{"formula": "KMgBO3", "sg": "P2_13, cubic", "xc": "AMSET without the carriers' screening of phonons (r2SCAN's bands fitted to HSE06's, with spin-orbit coupling)", "S (AMSET, p = 10¹⁹ cm⁻³, T = 600 K) [μV K⁻¹]": 594}
{"formula": "Na2MgSi", "sg": "P63/mmc", "case": "temperature: 600, bands: hse06, carriers: holes, doping: 19", "xc": "AMSET without the carriers' screening of phonons (r2SCAN's bands fitted to HSE06's, with spin-orbit coupling)", "S (AMSET, p = 10¹⁹ cm⁻³, T = 600 K) [μV K⁻¹]": 343, "maximum p-type power factor at 600 K from AMSET [μW/(cm K²)]": 46.0, "(S²σ)_max for hole doping along the highest-PF axis (AMSET, T = 600 K) [μW/(cm K²)]": 68.3, "thermoelectric power factor (PF) anisotropy ratio, best/worst axis, with hole doping optimized for the best axis (AMSET, T = 600 K)": 46.0, "peak p-type ZT at 600 K with an assumed lattice thermal conductivity": 1.45}
{"formula": "Cu2ZnTiTe4", "sg": "P-42m, tetragonal", "case": "temperature: 600, bands: hse06, carriers: holes, doping: 19", "xc": "AMSET without the carriers' screening of phonons (r2SCAN's bands fitted to HSE06's, with spin-orbit coupling)", "S (AMSET, p = 10¹⁹ cm⁻³, T = 600 K) [μV K⁻¹]": 381, "maximum p-type power factor at 600 K from AMSET [μW/(cm K²)]": 14.7, "(S²σ)_max for hole doping along the highest-PF axis (AMSET, T = 600 K) [μW/(cm K²)]": 21.4, "thermoelectric power factor (PF) anisotropy ratio, best/worst axis, with hole doping optimized for the best axis (AMSET, T = 600 K)": 14.3, "peak p-type ZT at 600 K with an assumed lattice thermal conductivity": 0.65}